Calculated properties

| Crystal | Symmetry | Case | experiment | Theory | Remark | Result |
|---|---|---|---|---|---|---|
| Sn₂IrRhBa | I-4m2 | - | - | SG4 | - | lowest optical phonon at the zone centre (negative if imaginary) 82.15 cm⁻¹ |
| rhombohedral graphite (C) | R-3m | at 3 GPa | - | GFN1-xTB (tight binding) | - | lowest optical phonon at the zone centre (negative if imaginary) 756.5 cm⁻¹ |
| B₄N₂PAs | P3m1 | - | - | GFN1-xTB (tight binding) | - | lowest optical phonon at the zone centre (negative if imaginary) 128.3 cm⁻¹ |
| Cd₃Mg₂Se₅ | R-3m | - | - | r2SCAN | - | lowest optical phonon at the zone centre (negative if imaginary) 41.18 cm⁻¹ |
| CaO2 | Cmcm | - | - | LDA+SOC | - | lowest optical phonon at the zone centre (negative if imaginary) -37.19 cm⁻¹ |
| SnGeSi₂O₈ | C2/m | - | - | PET-OMAD-S (machine-learned potential) | - | lowest optical phonon at the zone centre (negative if imaginary) 149.2 cm⁻¹; mean lattice thermal conductivity at 300 K 23.79 W/(m K); mean lattice thermal conductivity at 300 K with a single isotope of each element 24.79 W/(m K) |
| trigonal selenium | - | -0.75% axial strain in the [1-100] direction | - | optB88-vdW | doubtful: it relaxed to a cell whose proportions differ from the given one's by over 8% | lowest optical phonon at the zone centre (negative if imaginary) 115.3 cm⁻¹ |
| NiZrGe | P4/nmm | - | - | PET-OMat-S (machine-learned potential) | - | lowest optical phonon at the zone centre (negative if imaginary) 109.7 cm⁻¹ |
| AlNiP | P4/nmm | - | - | PBEsol | - | lowest optical phonon at the zone centre (negative if imaginary) 101.1 cm⁻¹ |
| tungsten trioxide | P-42₁m | -0.75% (001) biaxial strain | - | MACE-MPA-0 (machine-learned potential) | - | lowest optical phonon at the zone centre (negative if imaginary) -67.17 cm⁻¹ |
| BSeCl | Amm2 | +2% uniaxial strain along [010], other dimensions held | - | LDA | - | lowest optical phonon at the zone centre (negative if imaginary) 55.67 cm⁻¹ |
| NbLaBa₂O₆ | R-3 | +1.6% (0001) biaxial strain | - | r2SCAN | - | lowest optical phonon at the zone centre (negative if imaginary) 63.90 cm⁻¹; mean electronic relative permittivity 4.485; long-wavelength refractive index (mean over directions) 2.118; birefringence (extraordinary less ordinary index) -0.027 |
| Ag₃La₂Si | Pmm2 | - | - | r2SCAN | doubtful: it relaxed to a cell whose proportions differ from the given one's by over 8% | lowest optical phonon at the zone centre (negative if imaginary) 49.78 cm⁻¹ |
| AuRb₂H₅ | I4mm | - | - | PBEsol+D3 | - | lowest optical phonon at the zone centre (negative if imaginary) 68.39 cm⁻¹ |
| hexagonal GST-147 | - | uniaxial ε_[11-20] = +1.5%, ε_⊥ = 0 | - | r2SCAN+rVV10 | - | lowest optical phonon at the zone centre (negative if imaginary) -25.17 cm⁻¹ |
| β-tungsten monoboride | Cmcm | -0.5% axial strain in the [001] direction | - | HSE06 | - | lowest optical phonon at the zone centre (negative if imaginary) 156.2 cm⁻¹ |
| CaTi2O4-type magnesium aluminate | - | uniaxial ε_[001] = +1%, ε_⊥ = 0 | unstrained MgAl2O4 (Fd-3m): electronic permittivity 2.95 (square of refractive index, labelled sodium D line); unstrained MgAl2O4 (cubic spinel, Fd-3m): refractive index 1.72 (ceramic) | r2SCAN | - | lowest optical phonon at the zone centre (negative if imaginary) 117.6 cm⁻¹; mean electronic relative permittivity 3.095; long-wavelength refractive index (mean over directions) 1.759 |
| HgP2 | Pna21 | - | - | SevenNet-l3i5 (machine-learned potential) | - | lowest optical phonon at the zone centre (negative if imaginary) 31.02 cm⁻¹ |
| Be₂KBO₃F₂ | R32 | -0.75% (10-10) biaxial strain | unstrained Be2KBO3F2 (R32): refractive index 1.487 (at 400 nm, in the basal plane) | PBEsol | - | lowest optical phonon at the zone centre (negative if imaginary) 75.06 cm⁻¹; mean electronic relative permittivity 2.230; long-wavelength refractive index (mean over directions) 1.493 |
| WLuO₄ | P2/c | pressurized to 10 GPa | - | PET-OMAD-S (machine-learned potential) | - | lowest optical phonon at the zone centre (negative if imaginary) 84.56 cm⁻¹ |
| InCu₂ | C2/c | +1.2% (010) biaxial strain | - | r2SCAN | - | lowest optical phonon at the zone centre (negative if imaginary) 41.22 cm⁻¹ |
| TaRb₃Se₂Po₂ | Fmm2 | - | - | PBEsol | - | lowest optical phonon at the zone centre (negative if imaginary) 32.67 cm⁻¹; mean electronic relative permittivity 4.865; long-wavelength refractive index (mean over directions) 2.206 |
| SnNi₂Zr₂ | Cmmm | - | - | HSE06 | - | lowest optical phonon at the zone centre (negative if imaginary) 91.86 cm⁻¹ |
| zinc germanium nitride | R-3m | - | - | LDA | - | lowest optical phonon at the zone centre (negative if imaginary) 124.5 cm⁻¹ |
| Cd₂ZrSb | I-4m2 | - | - | r2SCAN | - | lowest optical phonon at the zone centre (negative if imaginary) 74.03 cm⁻¹ |
| W₈Ta₂Zr | C2/m | - | - | PET-MAD-S 1.6 (machine-learned potential) | - | lowest optical phonon at the zone centre (negative if imaginary) 95.91 cm⁻¹ |
| Ru₂SrO₆ | P-31m | - | - | PET-MAD-S 1.6+D3(BJ) (machine-learned potential) | - | lowest optical phonon at the zone centre (negative if imaginary) 110.3 cm⁻¹ |
| Zn₂AuMgSe₄ | I-42m | -1.2% (001) biaxial strain | - | HSE06 | - | lowest optical phonon at the zone centre (negative if imaginary) 38.19 cm⁻¹ |
| Ni₃Si₂ | R-3m | - | - | PBEsol | - | lowest optical phonon at the zone centre (negative if imaginary) 72.77 cm⁻¹ |
| Pt₂Mo | Immm | -2% axial strain in the [010] direction | - | PBEsol | - | lowest optical phonon at the zone centre (negative if imaginary) 115.9 cm⁻¹ |
| Mo2GaC | R3m | - | - | PBEsol | - | lowest optical phonon at the zone centre (negative if imaginary) 117.7 cm⁻¹ |
| Al₄Ti₂Ta | I4/mmm | - | - | PBEsol | - | lowest optical phonon at the zone centre (negative if imaginary) 94.59 cm⁻¹; resistivity from phonons at 300 K (in the basal plane) 62.01 μΩ cm; resistivity from phonons at 300 K (along c) 21.00 μΩ cm; electron-phonon coupling constant λ 0.315; electrons' mean free path at 300 K 5.164 nm |